Calculated properties

MnAl2Se2S2 in C2, at 300 K / DFT (r2SCAN) / lattice contribution to the thermal conductivity parallel to a: 7.1 W m⁻¹ K⁻¹ / lattice thermal conductivity κl in the b direction: 9.1 W m⁻¹ K⁻¹ / lattice part of the thermal conductivity along c: 7.4 W m⁻¹ K⁻¹